Calculated properties

crystal  symmetry  case  method  two-pitch best-focus delta of the mask [nm]  dense L/S contrast of the mask [%]
MnCo5Al4  P4/mmm  gap: HSE06  Meep, on r2SCAN  5.6  97.0